| compound | symmetry | functional | result | observed |
|---|---|---|---|---|
| BaCl₈Cs₄K₃ | R3̄m | r2SCAN+rVV10 | quadrupole coupling size (Ba) 22.0 MHz; highest NQR line (Ba) 11.0 MHz | - |
| alpha-manganese sulfide | Fm3̄m | r2SCAN meta-GGA | highest phonon frequency 320 cm-1; highest longitudinal phonon frequency at gamma 320 cm-1; mean phonon frequency 174 cm-1; Debye temperature of the mean phonon frequency 335 K; widest phonon gap 0 cm-1; zero point energy 32.4 meV/atom | Debye temperature 419 K (NaCl type, from elastic constants) |
| aluminum arsenite | R3̄ | the single-layer tool (HSE06, on r2SCAN+D4's structure) | band gap of a free layer in HSE06 6.02 eV | - |
| LaNb₃O₉ | P2₁/m | r2SCAN shifted to the HSE06 gap | refractive index at 589 nm (at 3° from c) 2.26; refractive index at 589 nm (nearly perpendicular to the bc plane) 2.33; refractive index at 589 nm (along b) 2.42 | - |
| ordered Mg₀.₂₅Cd₀.₇₅Te | Pmm2 | r2SCAN meta-GGA | lowest optical phonon at the zone centre (negative if imaginary) 33.75 cm⁻¹; mean lattice thermal conductivity at 300 K 4.785 W/(m K); mean lattice thermal conductivity at 300 K with a single isotope of each element 4.862 W/(m K) | - |
| V3Ga | P4/mmm | r2SCAN meta-GGA | mean Bader charge (V) 0.35 e; mean Bader charge (Ga) -1.04 e | - |
| TiO₂(100) [P4₂/mnm] with a tetragonal BaZrN₂(001) overlayer | - | r2SCAN+rVV10 | work of separation 0.69 J/m²; shortest distance across 2.82 Å; interface dipole -2.76 eV | - |
| CdGa₄P₄S | R3m | HSE06 hybrid DFT | theoretical least direct gap 2.31 eV; density 4.27 g/cm³; energy above competing phases 22 meV/atom | - |